Computed values

crystal & symmetry & method & remark & energy difference ΔE with respect to the Cmc21 phase [meV per atom] \\
\hline
TaVO4 & Cmmm & BLYP & doubtful: it includes the strain energy of another functional's geometry & -130.0 \\